1. LaCr6Sn5 (space group R-3m): PBE unit cell volume (hexagonal axes, Z = 6) 1308 Å³
2. Hf4Tl2Sn (space group Cmmm): PET-OMat-S (machine-learned potential) conventional cell volume (Z = 2) 314.7 Å³
3. barium silver molybdenum sulfide (BaAg$_{2}$MoS$_{4}$) (space group I222): HSE06 (remark: not the ground state) volume of the unit cell 396.0 Å³, number of formula units Z 2, volume per atom 24.75 Å³
4. calcium cadmium oxide (Ca$_{2}$CdO$_{3}$) (space group Immm): r²SCAN+D3(BJ) cell volume V (12 atoms) 159.6 Å³
5. Ta$_{3}$Al intermetallic (space group Pm$\bar{3}$n): PBEsol unit cell volume (8 atoms) 136.6 Å³
6. yttrium copper sulfide (YCuS$_{2}$) (space group P$\bar{4}$2$_{1}$m): r2SCAN cell volume V 164.2 Å³, number of formula units Z 2
7. protactinium sulfide (PaS$_{2}$) (space group Fm$\bar{3}$m): MACE-MPA-0 (machine-learned potential) unit cell volume 277.3 Å³, number of atoms in the cell 12
8. thallium copper scandium chloride (TlCuScCl$_{6}$) (space group C2): r²SCAN+U+rVV10 unit cell volume 486.2 Å³, number of atoms in the cell 18, volume per atom 27.01 Å³
9. D0a MoNi$_{3}$: PET-OMat-S (machine-learned potential) cell volume V (Z = 2) 94.42 Å³, volume per atom 11.80 Å³
10. calcite-type ScBO$_{3}$: r2SCAN unit cell volume (hexagonal axes, Z = 6) 300.6 Å³
11. Co7Zn5B3 (space group Pmma): PBE cell volume 313.5 Å³, number of atoms in the cell 30, volume per atom 10.45 Å³
12. cubic GaP: GFN1-xTB (tight binding) unit cell volume 180.3 Å³, number of atoms in the cell 8
13. Ca$_{2}$N$_{2}$Cl (space group C2/c): r2SCAN unit cell volume (Z = 4) 338.2 Å³
14. cerium silicide (CeSi$_{2}$) (space group I4$_{1}$/amd): LDA unit cell volume 226.2 Å³, number of formula units Z 4, volume per atom 18.85 Å³
15. calcium hafnium oxide (CaHfO$_{3}$) (space group Cmcm): r²SCAN+rVV10 unit-cell volume 246.2 Å³, number of formula units Z 4, volume per atom 12.31 Å³
16. sodium indium iodide (Na$_{4}$InI$_{5}$) (space group Immm): r²SCAN+D4 unit cell volume (20 atoms) 704.4 Å³
17. Hf$_{2}$V$_{3}$Fe intermetallic (space group R$\bar{3}$m): r2SCAN volume of the conventional unit cell (hexagonal axes, Z = 3) 281.9 Å³
18. barium strontium titanium oxide (Ba$_{3}$Sr$_{2}$Ti$_{5}$O$_{15}$) (space group C2/m): r²SCAN+D4 cell volume V 617.0 Å³, number of formula units Z 2
19. LaCoGa$_{6}$ intermetallic (space group P4/mmm): vdW-DF-cx unit-cell volume (Z = 1) 144.5 Å³
20. SrZn3Ga (space group I-4m2): r2SCAN cell volume V (Z = 2) 200.7 Å³, volume per atom 20.07 Å³
21. cesium technetium phosphide (Cs$_{6}$TcP$_{4}$) (space group P6$_{3}$mc): r²SCAN+rVV10 volume of the conventional unit cell (22 atoms) 848.5 Å³, volume per atom 38.57 Å³
22. tantalum iron silicide (TaFeSi) (space group Pnma): PBE cell volume V 161.0 Å³, number of formula units Z 4, volume per atom 13.42 Å³
23. NaCrO2 (space group C2/m): r²SCAN+rVV10 unit cell volume (8 atoms) 80.06 Å³
24. CaIr$_{2}$In$_{2}$ intermetallic (space group I4/mmm): PBEsol unit cell volume (10 atoms) 212.2 Å³
25. K2TlCl3 (space group Immm): PBEsol cell volume (Z = 2) 367.5 Å³
26. SrCuTeF (space group P4/nmm): r2SCAN cell volume V (Z = 2) 165.5 Å³
27. barium gold arsenide (BaAuAs) (space group P6$_{3}$/mmc): r2SCAN unit-cell volume 165.3 Å³, number of formula units Z 2, volume per atom 27.55 Å³
28. TaV$_{5}$Pt$_{2}$ intermetallic (space group P$\bar{4}$m2): r2SCAN cell volume V (8 atoms) 115.8 Å³, volume per atom 14.48 Å³
29. RbFeMo2O8 (space group P-3m1): r²SCAN+U cell volume 210.8 Å³, number of atoms in the cell 12
30. BAs (space group P6$_{3}$/mmc): r²SCAN+rVV10 unit cell volume 73.81 Å³, number of atoms in the cell 4
31. AlSiS$_{3}$ (space group P$\bar{3}$1m): LAK unit-cell volume 194.7 Å³, number of atoms in the cell 10
32. Hf$_{2}$MoIr intermetallic (space group Fm$\bar{3}$m): r2SCAN conventional cell volume 279.4 Å³, number of atoms in the cell 16